Simulation summary

Ca3Ge2Si2 (space group Immm) by r2SCAN => ΔE_hull 46 meV per atom, cohesive energy per atom 3.91 eV/atom, total DOS at the Fermi energy 0.47 per eV per atom, bare Sommerfeld coefficient 7.70 mJ/(mol K²), theoretical density 3.34 g/cm^3
Ir9 V2 Zn1 (space group P4/mmm) by r2SCAN => ΔE_hull 31 meV per atom, cohesive energy per atom 6.62 eV/atom, total DOS at the Fermi energy 0.73 per eV per atom, bare Sommerfeld coefficient 20.6 mJ/(mol K²), theoretical density 18.87 g/cm^3, formation enthalpy with spin-orbit coupling -0.377 eV/atom
Bi1 Sr1 (space group P4/mmm) by r²SCAN+rVV10 => ΔE_hull 82 meV per atom, cohesive energy per atom 3.18 eV/atom, total DOS at the Fermi energy 0.50 per eV per atom, bare Sommerfeld coefficient 2.36 mJ/(mol K²), theoretical density 7.23 g/cm^3, formation enthalpy with spin-orbit coupling -0.942 eV/atom
Al1 Ga1 Ni1 (space group Pnma) by r2SCAN => ΔE_hull 62 meV per atom, cohesive energy per atom 4.11 eV/atom, total DOS at the Fermi energy 0.35 per eV per atom, bare Sommerfeld coefficient 2.43 mJ/(mol K²), theoretical density 5.88 g/cm^3
La4Ni3FeO12 (space group P-1) by r²SCAN+U => ΔE_hull 2 meV per atom, total DOS at the Fermi energy 0.12 per eV per atom, bare Sommerfeld coefficient 5.6 mJ/(mol K²), theoretical density 7.03 g/cm^3
Cr1 Fe1 Ir6 (space group P4/mmm) by r2SCAN => ΔE_hull 23 meV per atom, cohesive energy per atom 6.52 eV/atom, total DOS at the Fermi energy 0.79 per eV per atom, bare Sommerfeld coefficient 14.96 mJ/(mol K²), theoretical density 18.97 g/cm^3, formation enthalpy with spin-orbit coupling -0.162 eV/atom
Au3ZnGa (space group P21/m) by r2SCAN => ΔE_hull 44 meV per atom, cohesive energy per atom 3.07 eV/atom, total DOS at the Fermi energy 0.24 per eV per atom, bare Sommerfeld coefficient 2.90 mJ/(mol K²), theoretical density 13.9 g/cm^3, formation enthalpy with spin-orbit coupling -0.159 eV/atom
Br8 Ce1 Cs1 K2 (space group P2/m) by r²SCAN+rVV10 => ΔE_hull 29 meV per atom, cohesive energy per atom 3.34 eV/atom, total DOS at the Fermi energy 0.14 per eV per atom, bare Sommerfeld coefficient 4.0 mJ/(mol K²), theoretical density 4.02 g/cm^3
Ge1 In2 Y5 (space group I4/mcm) by r2SCAN => ΔE_hull 105 meV per atom, cohesive energy per atom 4.23 eV/atom, total DOS at the Fermi energy 0.76 per eV per atom, bare Sommerfeld coefficient 14.24 mJ/(mol K²), theoretical density 5.59 g/cm^3
B6 C3 Pa2 Sc1 (space group P6/mmm) by r2SCAN => ΔE_hull 0.0 meV per atom, cohesive energy per atom 7.06 eV/atom, total DOS at the Fermi energy 0.48 per eV per atom, bare Sommerfeld coefficient 13.4 mJ/(mol K²), theoretical density 7.90 g/cm^3, formation enthalpy with spin-orbit coupling -0.665 eV/atom
Ag2 O4 Te1 (space group Pbam) by r2SCAN => ΔE_hull 44 meV per atom, cohesive energy per atom 3.40 eV/atom, total DOS at the Fermi energy 0.03 per eV per atom, bare Sommerfeld coefficient 0.56 mJ/(mol K²), theoretical density 7.17 g/cm^3, formation enthalpy with spin-orbit coupling -0.623 eV/atom
Al3 Hf3 Ni1 Pd2 (space group P-62m) by r2SCAN => ΔE_hull 4 meV per atom, cohesive energy per atom 5.48 eV/atom, total DOS at the Fermi energy 0.25 per eV per atom, bare Sommerfeld coefficient 5.22 mJ/(mol K²), theoretical density 9.82 g/cm^3, formation enthalpy with spin-orbit coupling -0.735 eV/atom